According to DFT-PBEsol, delafossite PdCoO2 (R-3m) (-1.2% biaxial strain in the (0001) plane) has a lowest ω_opt(Γ) (< 0 if imaginary) of 160.5 cm⁻¹.

According to DFT (r2SCAN), scheelite-type NaTmMo2O8 (I-4) has an average volume per atom of 12.2 A^3/atom.

According to DFT (r2SCAN), rhombohedral MgReF6 (R-3) has a Curie temp. of 1.7 K, a magnetic ordering temperature in the mean-field approximation of 2.1 K, a θCW of 2.1 K, a magnon band width of 0.50 meV, a spin-wave stiffness constant D of 1.7 meV Å² and an exchange constant A of 0.02 pJ/m.

At the hybrid DFT (HSE06) level, RaNiO3 (Imma) shows a ΔEf of -1.57 eV per atom.

At the MACE-MPA-0+D3(BJ) (machine-learned potential) level, hexagonal TiClI3 (P6_3mc) (at 6 GPa) shows a lowest ω_opt(Γ) (< 0 if imaginary) of -31.17 cm⁻¹.

According to DFT (r2SCAN), monoclinic SrTi2O5 (C2) has a high-frequency dielectric constant of 4.78, an ionic dielectric constant ε_ion of 35.3, an index of refraction (n) of 2.19, a birefringence δ of 0.111, a normal-incidence reflectivity from ε∞ of 0.139 and an electronic polarizability of 13.0 Å³ per formula unit.

According to DFT (r2SCAN), the (010) surface of monoclinic Mg6SSe5 (C2/m) (11.5 Å film) has a surface energy per unit area of 0.78 J/m².

At the r²SCAN+U level, hexagonal BaFe4O7 (P6_3/m) shows a shear modulus of 55.9 GPa, a Young's modulus of elasticity of 147 GPa, a Poisson's ratio ν of 0.32, a density of 4.91 g/cc, an incompressibility K of 133 GPa and an A^U of 0.08.

At the r²SCAN+rVV10 level, ZnGaSnSb3 (Imm2) (at 600 K) shows an intragrain lattice thermal conductivity along a for a grain size of 100 nm of 3.6 W/m-K, a single-grain lattice thermal conductivity κl (b axis, 100 nm grain) of 3.5 W/m-K and a κL along c in a single 100 nm grain of 2.1 W/m-K.

According to DFT (r2SCAN), trigonal Ti8Ga4C3N (P-3m1) has a C11 of 324 GPa, a C12 of 74.5 GPa, a C13 of 76.2 GPa, a C33 of 296 GPa, a C44 of 119 GPa and a C14 of -1.2 GPa.

At the M06 level, SiGe7 (P-4m2) (+3% uniaxial strain along [001]) shows a computed minimum direct band gap of 1.064 eV.

According to r²SCAN+rVV10, orthorhombic GaGeBr3 (Cmcm) has an electron DOS mass mde of 0.54 m₀, an effective density of states in the conduction band at room temperature of 9.9e+18 per cm³, a splitting between the lowest and second-lowest conduction bands of 0.29 eV, a hole effective mass of 0.54 m₀, a hole DOS effective mass of 0.85 m₀ and an effective valence band density of states (300 K) of 2e+19 per cm³.